Simulation summary

## tetragonal Co$_3$P in I$\bar{4}$
DFT (PBEsol) results
unit-cell volume (Z = 8): 330.5 Å³

## monoclinic K$_2$Pt$_4$SeS$_5$ in Cm
DFT (PBEsol) results
cell volume (24 atoms): 554.5 Å³
volume per atom: 23.10 Å³

## rhombohedral YIn$_2$Se$_4$ in R$\bar{3}$m
r²SCAN+rVV10 results
unit cell volume (hexagonal axes): 612.6 Å³
number of formula units Z: 3

## tetragonal Zr$_5$Co in P4/mmm
DFT (r2SCAN) results
volume of the conventional unit cell: 124.2 Å³
number of atoms in the cell: 6
volume per atom: 20.70 Å³

## gamma-Ge3N4 in Fd-3m
DFT (PBE) results
unit cell volume: 570.9 Å³
number of atoms in the cell: 56
volume per atom: 10.19 Å³

## cubic CaLu$_2$O$_4$ in Fd$\bar{3}$m
DFT (PBEsol) results
volume of the conventional unit cell (56 atoms): 825.7 Å³
volume per atom: 14.74 Å³

## tetragonal CdHgSe$_2$ in P4/mmm
r²SCAN+SOC results
unit cell volume: 92.89 Å³
number of atoms in the cell: 4
volume per atom: 23.22 Å³

## monoclinic Y$_3$Al$_3$In$_2$N$_8$ in P2/m
mBEEF results
cell volume (16 atoms): 195.2 Å³

## cubic Pt$_2$P in Fm$\bar{3}$m
DFT (PBEsol) results
conventional cell volume (12 atoms): 184.7 Å³

## rhombohedral KNaScInO$_4$ in R3m
DFT (r2SCAN) results
unit cell volume (hexagonal axes): 312.5 Å³
number of atoms in the cell: 24

## monoclinic Hf$_4$NO in P2$_1$/c
DFT (r2SCAN) results
conventional cell volume (12 atoms): 183.2 Å³
volume per atom: 15.27 Å³

## tetragonal W$_5$NbRh$_2$ in P$\bar{4}$m2
r²SCAN-L results
unit cell volume (Z = 1): 127.2 Å³
volume per atom: 15.89 Å³

## Au2CuIn in P4/mmm
DFT (PBEsol) results
volume of the conventional unit cell: 66.36 Å³
number of formula units Z: 1
volume per atom: 16.59 Å³

## monoclinic NaCrVSe$_4$ in Pm
DFT (r2SCAN) results
cell volume (Z = 1): 161.0 Å³

## orthorhombic Co$_2$Ru$_3$Al$_5$ in Cmmm
PET-OMat-S (machine-learned potential) results
cell volume V: 257.0 Å³
number of formula units Z: 2

## tetragonal Ba$_2$SrHf$_2$O$_7$ in I4/mmm
HISS+SOC results
volume of the unit cell: 368.8 Å³
number of formula units Z: 2
volume per atom: 15.37 Å³

## rhombohedral Pb$_2$FeRuO$_6$ in R3
hybrid DFT (HSE06) results
cell volume (hexagonal axes, 30 atoms): 370.8 Å³

## cubic VPtSi in F$\bar{4}$3m
MACE-MPA-0 (machine-learned potential) results
cell volume V (Z = 4): 193.8 Å³
volume per atom: 16.15 Å³

## MoCr2C2 in Cmcm
DFT (r2SCAN) results
conventional cell volume: 206.2 Å³
number of formula units Z: 4

## tetragonal YSc$_2$AlN$_4$ in I4/mmm
revPBE results
unit-cell volume: 191.2 Å³
number of formula units Z: 2
volume per atom: 11.95 Å³

## cubic LuThPt$_2$ in Fm$\bar{3}$m
DFT (r2SCAN) results
volume of the unit cell (Z = 4): 353.9 Å³

## tetragonal VS$_2$ in P4$_2$/mnm
HSE12s results
unit cell volume (6 atoms): 100.5 Å³
volume per atom: 16.75 Å³

## monoclinic GaRhF$_6$ in P2$_1$/c
DFT (r2SCAN) results
conventional cell volume (Z = 2): 191.4 Å³

## BaPb2Te3 in P-3m1
DFT (PBEsol) results
volume of the unit cell (12 atoms): 434.0 Å³

## MgZn3Al2 in C2/c
DFT (r2SCAN) results
unit cell volume: 385.9 Å³
number of atoms in the cell: 24

## orthorhombic Sc$_3$InN$_4$ in Cmmm
DFT (PBEsol) results
unit cell volume: 183.9 Å³
number of formula units Z: 2

## tetragonal RaPd$_2$Bi$_2$ in P4/nmm
DFT (r2SCAN) results
conventional cell volume (10 atoms): 273.6 Å³
volume per atom: 27.36 Å³

## orthorhombic BaInZnGa$_2$ in F222
DFT (r2SCAN) results
volume of the unit cell (Z = 4): 474.4 Å³
volume per atom: 23.72 Å³

## hexagonal Zn$_2$SbTe in P$\bar{6}$m2
r²SCAN+SOC results
conventional cell volume: 92.42 Å³
number of formula units Z: 1
volume per atom: 23.10 Å³

## rhombohedral WMoN in R3m
DFT (PBEsol) results
volume of the unit cell (hexagonal axes): 106.7 Å³
number of atoms in the cell: 9

## orthorhombic ScAl$_4$As$_3$Se$_3$ in Pmm2
DFT (r2SCAN) results
cell volume: 279.0 Å³
number of formula units Z: 1

## tetragonal CsCl$_2$ in I4/mmm
r²SCAN+rVV10 results
unit cell volume (Z = 4): 444.7 Å³
volume per atom: 37.06 Å³